Simulation summary

compound; space group; theory; result
ScNbO4; P21/c; HSE06; conventional cell volume (24 atoms) 279.8 Å³
Pt2Cu4Al; C2/m; PBEsol; "unit cell volume 180.9 Å³; number of formula units Z 2"
CsKNO8I; I-4m2; MACE-MPA-0 (machine-learned potential); conventional cell volume (Z = 2) 498.0 Å³
(H3O)8CuSn4Cl23·32H2O; P1; r2SCAN+rVV10; "volume of the unit cell 1707 Å³; number of formula units Z 1"
lanthanum disilicate (La2Si2O7); C2/m; r2SCAN; volume of the unit cell (Z = 2) 323.4 Å³
ScMnAsO; P4/nmm; r2SCAN; unit-cell volume (Z = 2) 123.3 Å³
double perovskite barium zinc tungstate; -; PBEsol; "volume of the unit cell 528.0 Å³; number of atoms in the cell 40"
V2W3Sn; Cmmm; PET-MAD-S 1.6 (machine-learned potential); conventional cell volume (12 atoms) 188.3 Å³
Na2PdS2; Cmc21; r2SCAN+rVV10; "volume of the unit cell 391.4 Å³; number of formula units Z 4"
Ba2MgCdAs4; I-4m2; PBEsol; "volume of the unit cell 417.5 Å³; number of atoms in the cell 16"
spinel CuCrTiS4; Imma; r2SCAN; unit cell volume (Z = 4) 490.3 Å³
BaAlInO4; P63; PBEsol; "unit-cell volume 232.7 Å³; number of formula units Z 2; volume per atom 16.62 Å³"
Li2WO3(TeO3); P2_1/c; r2SCAN; "conventional cell volume 488.8 Å³; number of atoms in the cell 40"
polar orthorhombic zirconium oxide; -; PBEsol; conventional cell volume (Z = 4) 134.6 Å³
beryllium chloride (BeCl2); P2_13; PBE0; volume of the unit cell (48 atoms) 986.9 Å³
Ta5Nb; P2/m; r2SCAN; conventional cell volume (Z = 1) 108.3 Å³
TiNb3B4; Cm; HISS; "volume of the conventional unit cell 175.4 Å³; number of atoms in the cell 16; volume per atom 10.96 Å³"
ZnSi7P2; I-4m2; r2SCAN; "conventional cell volume 394.2 Å³; number of atoms in the cell 20"
Al3P2As; I-4m2; GFN1-xTB (tight binding); unit cell volume (12 atoms) 257.6 Å³
BaMgSeS; Pmm2; vdW-DF3-opt1; "volume of the conventional unit cell (8 atoms) 212.4 Å³; volume per atom 26.56 Å³"
CuAgCdGeS2Se2; C2; HSE06; "unit cell volume 371.1 Å³; number of formula units Z 2; volume per atom 23.20 Å³"
Cs2BrClF2; R-3m; r2SCAN; "unit cell volume (hexagonal axes, Z = 3) 630.2 Å³; volume per atom 35.01 Å³"
SrZrN2; I-42d; OFR2; "volume of the unit cell (Z = 4) 280.8 Å³; volume per atom 17.55 Å³"
Ni2TaAl3; Cmmm; HSE06; "cell volume V 163.4 Å³; number of atoms in the cell 12"